{"compound": "rhombohedral Fe2O3(10-11) on top of HfO2(100) [Pca21]", "method": "r2SCAN+rVV10 with HSE06 band edges", "VBO (film − the substrate) [eV]": 0.856, "CBO (film − the substrate) [eV]": -1.74}
{"compound": "orthorhombic AlGaN2(100) [wurtzite (11-20)] on top of rhombohedral Sr3V2O8(01-12)", "method": "r2SCAN+rVV10 with HSE06 band edges", "VBO (film − the substrate) [eV]": 1.47, "CBO (film − the substrate) [eV]": 0.63}
{"compound": "orthorhombic LiC(011) on top of cubic MnSe(100)", "method": "r2SCAN+rVV10 with HSE06 band edges", "VBO (film − the substrate) [eV]": -2.99, "CBO (film − the substrate) [eV]": -0.54}
{"compound": "rhombohedral InSe(0001) on top of rhombohedral LaAlO3(0001)", "method": "r2SCAN+rVV10 with HSE06 band edges", "VBO (film − the substrate) [eV]": 1.49, "CBO (film − the substrate) [eV]": -2.63}
{"compound": "tetragonal BAsO4(100) on top of tetragonal InGaP2(112) [zincblende (110)]", "method": "r2SCAN+rVV10 with HSE06 band edges", "VBO (film − the substrate) [eV]": -5.02, "CBO (film − the substrate) [eV]": -0.0539}
{"compound": "tetragonal SrHCl(001) on top of tetragonal Ca4Sb2O(001)", "method": "r2SCAN+rVV10 with HSE06 band edges", "VBO (film − the substrate) [eV]": -3.28, "CBO (film − the substrate) [eV]": 0.396}
{"compound": "cubic SrCl2(111) on top of cubic InP(111)B", "method": "r2SCAN+rVV10 with HSE06 band edges", "VBO (film − the substrate) [eV]": -4.20, "CBO (film − the substrate) [eV]": 1.07}
{"compound": "F-43m ZrCoBi(110) on F-43m TaRuSb(110)", "method": "r2SCAN+rVV10 with HSE06 band edges", "VBO (film − the substrate) [eV]": -0.390, "CBO (film − the substrate) [eV]": -0.341}